## monoclinic InSe
DFT (r2SCAN) results
Frohlich parameter (hole): 0.54
Fröhlich α for electrons: 0.49

## HfZrO4 (P21)
DFT (r2SCAN) results
Frohlich parameter (hole): 3.3
Fröhlich α for electrons: 3.5

## BaCa₂MgO₈Si₂ (P3̄, no. 147)
DFT (r2SCAN) results
Frohlich parameter (hole): 9.4
Fröhlich α for electrons: 2.5

## ordered Mg₀.₂₅Cd₀.₂₅Zn₀.₅Te (I4̄2m, no. 121)
DFT (r2SCAN) results
Frohlich parameter (hole): 0.70
Fröhlich α for electrons: 0.35

## BaTe₂ (I4/mcm, no. 140)
DFT (r2SCAN) results
Frohlich parameter (hole): 0.95
Fröhlich α for electrons: 1.0